Computed values

[r2SCAN+rVV10+SOC] Hf2Ti2N3 (C2/m): cell volume V (14 atoms) = 166.7 Å³
[PET-OMat (a learned potential that was trained on PBE), at its own relaxed structure and not DFT's] orthorhombic BaI2 (Pnma): cell volume V = 532.3 Å³, number of atoms in the cell = 12, volume per atom = 44.36 Å³
[DFT (LDA)] Zr3TiS8 (R-3m): cell volume V (hexagonal axes) = 749.5 Å³, number of formula units Z = 3
[DFT (LDA)] CdIn2S4 (P-42m): cell volume V = 168.3 Å³, number of formula units Z = 1
[r2SCAN+SOC] RbNaHgF6 (P312): cell volume V = 174.1 Å³, number of atoms in the cell = 9
[r2SCAN+rVV10] Ba2ZnCl6 (Fm-3m): cell volume V (Z = 4) = 886.3 Å³, volume per atom = 24.62 Å³
[PET-MAD-S 1.6 (machine-learned potential)] SrHgAsBr (Pmm2): cell volume V = 125.5 Å³, number of formula units Z = 1
[DFT (r2SCAN)] Ba2Ir3Si5 (Ibam): cell volume V (40 atoms) = 756.4 Å³
[DFT (PBE)] Cu3Au-type Mn3Pt: cell volume V (Z = 1) = 51.56 Å³
[HSEsol] ordered Cs0.5Na0.5GaTe2 (C222): cell volume V (16 atoms) = 524.2 Å³, volume per atom = 32.76 Å³
[MACE-MPA-0 (machine-learned potential)] YAl2 (Fd-3m): cell volume V = 488.9 Å³, number of atoms in the cell = 24
[SevenNet-0 (machine-learned potential)] BaSrMg3O5 (Imm2): cell volume V = 282.1 Å³, number of atoms in the cell = 20, volume per atom = 14.11 Å³
[rVV10] Nb2MoReS8 (P3m1): cell volume V = 231.7 Å³, number of atoms in the cell = 12, volume per atom = 19.31 Å³
[DFT (r2SCAN)] CaAg2Ga4 (I4/mmm): cell volume V = 266.9 Å³, number of atoms in the cell = 14
[PBE+U] CaYVO4 (Cmcm): cell volume V (28 atoms) = 355.0 Å³
[hybrid DFT (HSE06)] PbMgF6 (R-3): cell volume V (hexagonal axes) = 361.2 Å³, number of atoms in the cell = 24, volume per atom = 15.05 Å³
[PBE+D3(BJ)] CrO3 (Ama2): cell volume V = 233.4 Å³, number of formula units Z = 4
[vdW-DF3-opt2] HfTe2 (P-3m1): cell volume V = 88.83 Å³, number of formula units Z = 1
[DFT (LDA)] InSe (Cm): cell volume V (Z = 4) = 228.4 Å³
[SCAN+rVV10] PtLi (Pmmn): cell volume V (Z = 2) = 54.48 Å³
[DFT (r2SCAN)] LiRaAl4O6N (P63mc): cell volume V = 316.7 Å³, number of formula units Z = 2, volume per atom = 12.18 Å³
[DFT (LDA)] NbMoSe2Te2 (P3m1): cell volume V (Z = 1) = 137.4 Å³
[DFT (r2SCAN)] CrMn4Co10Ge5 (R-3m): cell volume V (hexagonal axes) = 689.4 Å³, number of atoms in the cell = 60
[PBEsol+D3(BJ)] SnZnO2 (P21/m): cell volume V (Z = 2) = 115.0 Å³